{"compound": "Sc₂GaTe", "space_group": "C2/m", "method": "DFT (r2SCAN)", "total spin moment [μB per formula unit]": 0.00}
{"compound": "MnZn3", "space_group": "P63/mmc", "method": "DFT (r2SCAN)", "total spin moment [μB per formula unit]": 3.62}
{"compound": "rock-salt YSb", "space_group": "Fm-3m", "method": "DFT (r2SCAN)", "total spin moment [μB per formula unit]": 0.00}
{"compound": "ScC₃N₅", "space_group": "P6̄", "method": "r2SCAN+rVV10", "total spin moment [μB per formula unit]": 0.00}
{"compound": "AgIn₄GaSe₈", "space_group": "P4̄2m", "method": "r2SCAN+rVV10", "total spin moment [μB per formula unit]": 0.00}
{"compound": "La₂Ni₂I", "space_group": "P6̄m2", "method": "r2SCAN+rVV10", "total spin moment [μB per formula unit]": 0.00}
{"compound": "KVO2F", "space_group": "Pmm2", "method": "DFT (r2SCAN)", "total spin moment [μB per formula unit]": 0.00}
{"compound": "Rb3CoSi4", "space_group": "Pmmn", "method": "DFT-PBE", "remark": "another spin order may be lower", "total spin moment [μB per formula unit]": 1.34}
{"compound": "VSi₂C₃", "space_group": "Cmc2₁", "method": "DFT-PBEsol", "remark": "another spin order may be lower", "total spin moment [μB per formula unit]": 0.85}
{"compound": "CuBe₂BS₄", "space_group": "Pmc2₁", "method": "DFT (r2SCAN)", "total spin moment [μB per formula unit]": 0.00}
{"compound": "Mo₁₉Si₅B₁₆", "space_group": "Pmm2", "method": "DFT (r2SCAN)", "total spin moment [μB per formula unit]": 0.00}
{"compound": "Co₂Zn₂Ta₂O₉", "space_group": "P3̄c1", "method": "PBE+U", "total spin moment [μB per formula unit]": 0.00}
{"compound": "Fe2P-type dimanganese phosphide", "space_group": "P6̄2m", "method": "DFT (r2SCAN)", "total spin moment [μB per formula unit]": 4.12}
{"compound": "HfTi₂C₃", "space_group": "Immm", "method": "DFT (r2SCAN)", "total spin moment [μB per formula unit]": 0.00}
{"compound": "NaBaCuSe2", "space_group": "Fddd", "method": "DFT (r2SCAN)", "total spin moment [μB per formula unit]": 0.00}
{"compound": "Ti₆NbMoCo₁₆", "space_group": "I4̄2m", "method": "DFT-PBEsol", "remark": "another spin order may be lower", "total spin moment [μB per formula unit]": 4.01}
{"compound": "MgTi₄N₅", "space_group": "I4/m", "method": "DFT-PBEsol", "total spin moment [μB per formula unit]": 0.00}
{"compound": "ThTcAsN", "space_group": "P4/nmm", "method": "DFT (r2SCAN)", "total spin moment [μB per formula unit]": 0.8}
{"compound": "Na₂ScBr₄F", "space_group": "P4/mmm", "method": "r2SCAN+rVV10", "total spin moment [μB per formula unit]": 0.00}
{"compound": "Fe₅NiTe₆", "space_group": "P3̄m1", "method": "WC", "remark": "another spin order may be lower", "total spin moment [μB per formula unit]": 9.50}
{"compound": "OsSe₂Br₁₂", "space_group": "C2/m", "method": "HSE12s", "remark": "other calculations of this phase find no net moment", "total spin moment [μB per formula unit]": 2.00}
{"compound": "ErIr₄B₄", "space_group": "P4₂/nmc", "method": "DFT (r2SCAN)", "remark": "4f moments left out", "total spin moment [μB per formula unit]": 0.00}
{"compound": "Ni₃ZnNb₂O₉", "space_group": "P3c1", "method": "DFT (r2SCAN)", "total spin moment [μB per formula unit]": 0.00}
{"compound": "Sn₃TeSe₂", "space_group": "Pnma", "method": "r2SCAN+rVV10", "total spin moment [μB per formula unit]": 0.00}